Pd₂Si (Fm3̄m, #225)
functional: MACE-MPA-0 (machine-learned potential)
volume of the unit cell: 188.4 Å³
number of formula units Z: 4

orthorhombic LuGaO₃
functional: r2SCAN+U
volume of the unit cell: 213.2 Å³
number of formula units Z: 4
volume per atom: 10.66 Å³

ScTiN (Pnma)
functional: r2SCAN+D3(BJ)
volume of the unit cell: 168.2 Å³
number of formula units Z: 4

Nb₄Ga₂BC (P3̄1m, #162)
functional: PET-OMAD-S (machine-learned potential)
volume of the unit cell (Z = 3): 348.4 Å³

NbW2MoC4 (Cmm2)
functional: DFT-r2SCAN
volume of the unit cell (16 atoms): 170.7 Å³

CuNbO₃ (R3̄c, #167)
functional: PET-OMat-S (machine-learned potential)
volume of the unit cell (hexagonal axes, 30 atoms): 343.2 Å³

Co₂NiPt₇Pd₂ (I4mm, #107)
functional: PET-OMat-S (machine-learned potential)
volume of the unit cell: 347.1 Å³
number of atoms in the cell: 24
volume per atom: 14.46 Å³

Co₆AgAl₂ (Fmmm, #69)
functional: DFT-PBEsol
volume of the unit cell: 419.8 Å³
number of formula units Z: 4

In₂AlSb₃ (I4̄m2, #119)
functional: DFT-PBEsol
volume of the unit cell (Z = 2): 393.1 Å³

NaInSnF₆ (P312, #149)
functional: DFT-r2SCAN
volume of the unit cell (Z = 1): 162.4 Å³
volume per atom: 18.04 Å³

Si₃GeO₈ (Pmmm, #47)
functional: DFT-PBE
volume of the unit cell: 101.5 Å³
number of formula units Z: 1
volume per atom: 8.462 Å³

Mo (Im-3m)
functional: PW91
volume of the unit cell: 31.70 Å³
number of atoms in the cell: 2

Cs₂NaZnF₆ (Fm3̄m, #225)
functional: SevenNet-l3i5 (machine-learned potential)
volume of the unit cell: 700.7 Å³
number of atoms in the cell: 40

wurtzite HgTe
functional: DFT-PBEsol
volume of the unit cell: 138.0 Å³
number of formula units Z: 2

V₃Ru₃Ir₂ (Cmmm, #65)
functional: DFT-r2SCAN
volume of the unit cell: 217.8 Å³
number of formula units Z: 2

CaCu₂Ga (R3̄m, #166)
functional: MACE-MPA-0 (machine-learned potential)
volume of the unit cell (hexagonal axes, 12 atoms): 235.7 Å³

PbCuI3 (R-3)
functional: r2SCAN+rVV10
volume of the unit cell (hexagonal axes, 30 atoms): 1096 Å³

PdPb₅Bi₄ (I4̄, #82)
functional: DFT-PBE
volume of the unit cell (Z = 4): 1268 Å³

TcMn₃B₄ (Cmc2₁, #36)
functional: DFT-r2SCAN
volume of the unit cell (Z = 4): 286.4 Å³
volume per atom: 8.950 Å³

γ-TiCu (P4/nmm, #129)
functional: DFT-r2SCAN
volume of the unit cell (4 atoms): 56.41 Å³
volume per atom: 14.10 Å³

CsSnF3 (Pm-3m)
functional: DFT-PBE
volume of the unit cell (5 atoms): 113.1 Å³

PdNi₃Si₄ (Pm, #6)
functional: GFN1-xTB (tight binding)
remark: doubtful: it relaxed to a cell whose proportions differ from the given one's by over 8%
volume of the unit cell (Z = 1): 114.8 Å³

ZrCu4Si2 (P42/mnm)
functional: DFT-r2SCAN
volume of the unit cell (14 atoms): 187.9 Å³

rocksalt ScC
functional: DFT-PBEsol
volume of the unit cell (Z = 4): 99.29 Å³
volume per atom: 12.41 Å³